Calculated properties

La2Ru3Sn5 (Ibam); r2SCAN meta-GGA; states at Fermi level with spin-orbit coupling: 0.22 per eV per atom
Pd6Cu5Sn (Cmmm), 119Sn nuclear gamma resonance (NGR) spectrum; r2SCAN meta-GGA; isomer shift against CaSnO3 or SnO2 (Sn): 1.45 mm/s; quadrupole splitting (Sn): 0.03 mm/s
YPtSi (P-6m2); r2SCAN meta-GGA; absorption of a small sphere in water (400 to 700 nm): 32 μm²/μm³; absorption of a small sphere in water (700 to 1350 nm): 6.8 μm²/μm³
TcI4 (P2/c); r2SCAN+rVV10; electron density of states mass: 2.6 m_e; effective density of conduction states at 300 K: 1e+20 per cm³; distance to the next conduction band of its spin: 0.07 eV; hole mass: 3.0 m_e; hole density of states mass: 4.4 m_e; effective density of valence states at 300 K: 2.3e+20 per cm³
LaTeCl (P63mc); PET-OMAD-S+D3(BJ) (machine-learned potential); lowest optical phonon at the zone centre (negative if imaginary): 59.06 cm⁻¹; mean lattice thermal conductivity at 300 K: 1.951 W/(m K); lattice thermal conductivity across the c axis at 300 K: 2.012 W/(m K); lattice thermal conductivity along the c axis at 300 K: 1.828 W/(m K); mean lattice thermal conductivity at 300 K with a single isotope of each element: 1.968 W/(m K)
RbGeIO6 (P312), absolute temperature 300 K; r2SCAN meta-GGA; median free path (heat carriers): 18 nm; median speed (heat carriers): 2.7 km/s; median lifetime (heat carriers): 6.6 ps
C5H4O2N2 (P21); r2SCAN+rVV10 shifted to the HSE06 gap; refractive index at long wavelengths: 1.76; electronic permittivity: 3.09; refractive index at 589 nm: 1.80; birefringence at long wavelengths: 0.419; birefringence at 589 nm: 0.457; Abbe number: 27
half-Heusler ZrCoBi; r2SCAN meta-GGA; rms displacement along one axis at 0 K (Zr): 0.035 Å; rms displacement along one axis at 0 K (Co): 0.039 Å; rms displacement along one axis at 0 K (Bi): 0.029 Å
FrNaTe (P4/nmm); r2SCAN+rVV10; electron density of states mass: 0.21 m_e; effective density of conduction states at 300 K: 2.5e+18 per cm³; distance to the next conduction band: 0.49 eV; hole mass: 1.5 m_e; hole density of states mass: 2.3 m_e; effective density of valence states at 300 K: 8.9e+19 per cm³
C3H6N10O (P21/c); r2SCAN+rVV10; electron density of states mass: 9.5 m_e; effective density of conduction states at 300 K: 7.3e+20 per cm³; distance to the next conduction band: 0.00 eV; hole mass: 9.1 m_e; hole density of states mass: 5.8 m_e; effective density of valence states at 300 K: 3.5e+20 per cm³
YIr3B2 (P6/mmm); r2SCAN meta-GGA; resistivity at 300 K: 49.0 μΩ cm
NSe2 (P1); r2SCAN and r2SCAN+rVV10 (remark: signs depend on the cell's orientation); Pockels coefficient (r12): 10.2 pm/V; Pockels coefficient (r22): 7.95 pm/V; Pockels coefficient (r61): 6.73 pm/V; Pockels coefficient (r32): 3.99 pm/V; Pockels coefficient (r52): -2.18 pm/V; Pockels coefficient (r63): -2.00 pm/V
CdSe(110) [F-43m]/CdSnP2(101) [I-42d]; r2SCAN+rVV10 with HSE06 band edges; valence offset (film less substrate): -0.257 eV; conduction offset (film less substrate): -0.0661 eV
Cu2Ti3O8 (C2/m); r2SCAN meta-GGA; calculated band gap: 1.16 eV
MoS2(0001) [P63/mmc]/Rb2O(111) [Fm-3m] interface; r2SCAN+rVV10; work of separation: 0.408 J/m²; shortest distance across: 3.31 Å; interface dipole: 2.94 eV
Ta2Re2OsIn (P-3m1); r2SCAN meta-GGA; energy of formation: -0.14 eV per atom
MnFeNi2 (Pmmm), +3% [001] uniaxial strain, lateral dimensions fixed; DFT-LDA (remark: not the ground state); calculated band gap: 0.00 eV
RaBiBS4 (C2/m); r2SCAN+rVV10 shifted to the HSE06 gap; refractive index at 589 nm (at 35° from a): 2.39; refractive index at 589 nm (at 24° from c): 2.66; refractive index at 589 nm (along b): 2.96
LaMgNiAl (Cmc21); r2SCAN meta-GGA; bulk modulus: 68 GPa
Rb2La2TiS6 (C2/m); r2SCAN+rVV10; volume: 29.5 Å³ per atom
alpha-Na2PtO3 (C2/c); HSE06 hybrid DFT; calculated least direct gap: 3.32 eV; calculated band gap with spin-orbit coupling: 3.22 eV; calculated least direct gap with spin-orbit coupling: 3.34 eV
Sc2ZnIn5 (Amm2); r2SCAN meta-GGA; permittivity at 633 nm (ε1): -12; permittivity at 633 nm (ε2): 29
Fm-3m CsF(100) on F-43m InSb(100); r2SCAN+rVV10; work of separation: 0.33 J/m²; shortest distance across: 2.14 Å; interface dipole: -1.47 eV
Ca2Ru2Ga3 (C2/m); r2SCAN meta-GGA; resistivity times mean free path along worst axis: 36.6 ×10⁻¹⁶ Ω m²
amorphous Cu56Y21Si15Al8; r2SCAN meta-GGA (remark: a learned potential made the glass); density: 6.229 g/cm³; formation energy: -0.294 eV/atom
Mo2Ga2C (P63/mmc), (10-12) surface, ending in Mo over Ga; r2SCAN meta-GGA; outer atoms move out from slab middle (Mo): -0.19 Å
AlIn2Se2S2 (C2/m); GGA-PBEsol; density of states within about 0.2 eV of the Fermi level: 0.215 states/eV per atom
Rb2PaI5F (I4mm); r2SCAN+rVV10; energy above hull: 68 meV/atom; cohesive energy: 3.64 eV/atom; density: 4.52 g/cm³; formation energy with spin-orbit coupling: -1.779 eV/atom
Au(111) [Fm-3m]/Li2S(111) [Fm-3m] interface; r2SCAN+rVV10; shortest distance across: 2.59 Å; interface dipole: 1.85 eV
SnVS3 (Pnma); r2SCAN+rVV10; band centre from the Fermi level (filled shells, S 3p): -3.13 eV
Ni4BiSb12 (Im-3); r2SCAN meta-GGA; plasma frequency: 4.01 eV; rms Fermi velocity: 5.01 ×10⁵ m/s; resistivity times mean free path: 16.5 ×10⁻¹⁶ Ω m²
Bi3FeO7 (P21); r2SCAN+U; elastic constant (C11): 164 GPa; elastic constant (C12): 85.0 GPa; elastic constant (C13): 73.8 GPa; elastic constant (C22): 173 GPa; elastic constant (C23): 65.8 GPa; elastic constant (C33): 140 GPa